At the r2SCAN+rVV10 level, triclinic C₂₄H₃₀N₆O₆S₄ [P1̄] shows an electron DOS mass m_de of 5.6 m₀, a conduction band effective density of states N_c at room temperature of 3.3e+20 cm^-3, an energy separation to the next conduction band of 0.48 eV, a DOS effective mass m*_DOS (holes) of 14 m₀, an effective valence band density of states (300 K) of 1.4e+21 cm^-3 and a ΔE(VB1–VB2) of 0.86 eV. According to r2SCAN, monoclinic Na₂Tl₂OsO₆ [C2/m] has an electron DOS mass m_de of 0.83 m₀, a conduction band effective density of states N_c at room temperature of 1.9e+19 cm^-3, an energy separation to the next conduction band of 0.56 eV, a hole effective mass of 0.17 m₀, a DOS effective mass m*_DOS (holes) of 0.24 m₀ and an effective valence band density of states (300 K) of 2.9e+18 cm^-3. According to r2SCAN, hexagonal K₃Al₂H₉ [P6₃/mmc] has an electron DOS mass m_de of 0.95 m₀, a conduction band effective density of states N_c at room temperature of 2.3e+19 cm^-3, an energy separation to the next conduction band of 0.00 eV, a hole effective mass of 1.4 m₀, a DOS effective mass m*_DOS (holes) of 3.0 m₀ and an effective valence band density of states (300 K) of 1.3e+20 cm^-3. At the r2SCAN+rVV10 level, trigonal PrNdGeI₂ [P3m1] shows an electron DOS mass m_de of 1.0 m₀, a conduction band effective density of states N_c at room temperature of 2.6e+19 cm^-3, an energy separation to the next conduction band of 2.45 eV, a hole effective mass of 1.1 m₀, a DOS effective mass m*_DOS (holes) of 2.0 m₀ and an effective valence band density of states (300 K) of 7.3e+19 cm^-3.